Computed values

K4BrF3 (space group No. 221); LDA (remark: doubtful: the cell and its end members may not have kept one structure); mixing energy relative to KF and KBr in the Fm-3m structure: 198.6 meV atom⁻¹